Crystal; Symmetry; Functional; Remark; Result
Fe2BP3O12; P63/m, #176; LDA; in its own antiferromagnetic order; total spin moment per formula unit 0.00 μB
CaScMn4Si4; P4/mmm, #123; r2SCAN; -; magnetic moment 0.00 μB/formula unit
SrRhC2; Amm2, #38; r2SCAN; -; M_tot per f.u. 0.00 Bohr magnetons
KNaS; P-43m, #215; r²SCAN+rVV10; -; total magnetic moment 0.00 μB/formula unit
P4O7; P1, #1; HSE06; -; net magnetic moment 0.00 μB per formula unit
MnGeTeO6; P321, #150; HSE06+D3; -; total spin moment 0.00 μB per formula unit
Co2TiIn; P4/mmm; r2SCAN; -; magnetic moment 0.00 μB per formula unit
Ca6ZnMnO8; P4/mmm, #123; r²SCAN+U; -; magnetic moment per formula unit 0.00 μB